Calculated properties

Crystal & Symmetry & Theory & Result \\
\hline
PtAu2Br6 & P-31m, #162 & rev-vdW-DF2 & conventional cell volume 231.6 Å³; number of formula units Z 1 \\
cadmium sulfide (CdS) & R3m, #160 & HSE06 hybrid DFT & unit cell volume (hexagonal axes, Z = 12) 611.8 Å³ \\